DFT results

tetragonal Si<sub>5</sub>O<sub>6</sub>N<sub>4</sub>H<sub>4</sub> in I-4, #82 was studied in r2SCAN+rVV10, where its crystallographic density D<sub>x</sub> equals 1.59 g/cm^3, its formation energy with respect to competing phases equals 55 meV/atom and its cohesive energy E<sub>c</sub> equals 5.50 eV atom⁻¹. Within DFT-r2SCAN, hexagonal LaMgAg in P-62m, #189 is found to have a crystallographic density D<sub>x</sub> of 5.70 g/cm^3, a formation energy with respect to competing phases of -16 meV/atom, a cohesive energy E<sub>c</sub> of 3.11 eV atom⁻¹ and a DOS at E<sub>F</sub> of 1.04 per eV per atom. Within r2SCAN+rVV10, amorphous Ta62Zr27Si6Ba5 oxide (remark: a learned potential made the glass) is found to have a mass density ρ<sub>m</sub> of 6.66 g/cm^3. Within r2SCAN+rVV10, ZnAu3GaSe4 in P4/nmm is found to have a crystallographic density D<sub>x</sub> of 8.21 g/cm^3, a formation energy with respect to competing phases of 264 meV/atom, a cohesive energy E<sub>c</sub> of 3.15 eV atom⁻¹ and a DOS at E<sub>F</sub> of 0.17 per eV per atom. Within DFT-r2SCAN, orthorhombic BeZn<sub>3</sub>TeS<sub>3</sub> in Imm2, #44 (ordered, space group Cm, 42% unlike pairs) is found to have a crystallographic density D<sub>x</sub> of 4.389 g/cm^3, an average nearest-neighbour interatomic distance of 2.273 angstrom, an a-axis lattice constant of 7.700 angstrom, a b-axis length of 7.736 angstrom and a lattice constant c of 10.90 angstrom. Within DFT-r2SCAN, Bi12RuO20 in I23 is found to have a crystallographic density D<sub>x</sub> of 9.08 g/cm^3. Within DFT-HSE06, MgHg2Zn2Te5 in C222 is found to have a crystallographic density D<sub>x</sub> of 6.121 g/cm^3, an average nearest-neighbour interatomic distance of 2.732 angstrom, an a-axis lattice constant of 6.375 angstrom, a b-axis length of 31.87 angstrom and a lattice constant c of 6.379 angstrom. monoclinic Ba<sub>2</sub>VO<sub>4</sub> in P2<sub>1</sub>/c, #14 was studied in r2SCAN+U, where its crystallographic density D<sub>x</sub> equals 5.33 g/cm^3 and its formation energy with respect to competing phases equals -8 meV/atom. monoclinic GeTaN<sub>3</sub> in C2/m, #12 was studied in DFT-r2SCAN, where its crystallographic density D<sub>x</sub> equals 7.79 g/cm^3, its formation energy with respect to competing phases equals 80 meV/atom and its cohesive energy E<sub>c</sub> equals 5.92 eV atom⁻¹. Ag2HfIrO5 in P42/mcm was studied in DFT-r2SCAN, where its crystallographic density D<sub>x</sub> equals 8.08 g/cm^3, its formation energy with respect to competing phases equals 302 meV/atom and its cohesive energy E<sub>c</sub> equals 5.05 eV atom⁻¹. Within DFT (LDA), CrSi2 in I4/mmm is found to have a crystallographic density D<sub>x</sub> of 5.27 g/cm^3, a formation energy with respect to competing phases of -156 meV/atom and a DOS at E<sub>F</sub> of 0.10 per eV per atom. In experiments on CrSi2 (P6222), the density is 4.98 g/cm³ (300 K). Ti3CoPt2 in P4/mmm was studied in DFT-r2SCAN, where its crystallographic density D<sub>x</sub> equals 11.1 g/cm^3.